DFT results

Calculations on LiMgF3 in R3c with hybrid DFT (HSE06) yield a calculated least direct gap of 10.12 eV. Calculations on Cu3MoCl6 in P31m with r²SCAN+rVV10 yield a calculated least direct gap of 1.71 eV. With hybrid DFT (HSE06), we obtain for BaSrS4 in C2 a calculated least direct gap of 2.61 eV. With DFT-PBE, we obtain for monoclinic Na₃ScCl₆ in P2₁/c a calculated least direct gap of 4.03 eV. With hybrid DFT (HSE06), we obtain for β-MnS in F4̄3m a calculated least direct gap of 3.51 eV and a density of 3.26 g/cm³. When MnS (F-43m) is measured, the density is 3.3 g/cm³ (β). With DFT (LDA), we obtain for trigonal Zr₂N₂S in P3̄m1 a calculated least direct gap of 1.55 eV. With hybrid DFT (HSE06), we obtain for orthorhombic Na₂ZrCl₆ in P2₁2₁2₁ a calculated least direct gap of 4.99 eV. With hybrid DFT (HSE06), we obtain for trigonal BiAlBr₄ in P3₁ a calculated least direct gap of 2.03 eV.